1. Al$_{0.125}$Ga$_{0.875}$As$_{0.875}$Sb$_{0.125}$/GaAsSb (Sb content 31.25%), (001) orientation, at the in-plane lattice constant of GaAs: HSE06 with spin–orbit coupling electron barrier from the first layer into the second -0.0184 eV, hole barrier from the first layer into the second -0.325 eV, calculated first layer's gap 1.25 eV, calculated second layer's gap 0.909 eV
2. rhombohedral CaLa$_{2}$Pd$_{9}$ [R$\bar{3}$m, #166]: r2SCAN volume 19 Å³/atom
3. monoclinic Ag$_{2}$MgSiSe$_{3}$S [Cm, #8], nitrogen-for-selenium substitution, site 4b at 0.11 0.23 0.71, in the growth that favours it most: r2SCAN with HSE06 band edges formation energy with Fermi level at valence band top (charge 0) 3.20 eV, formation energy with Fermi level at valence band top (charge -1) 3.41 eV
4. rhombohedral Pd$_{6}$Cu$_{3}$Ag$_{2}$ [R$\bar{3}$m, #166]: r2SCAN interband ε2 (0.5 eV) 45, interband ε2 (0.75 eV) 37, interband ε2 (1 eV) 31, interband ε2 (1.25 eV) 25, interband ε2 (1.5 eV) 21, interband ε2 (2 eV) 16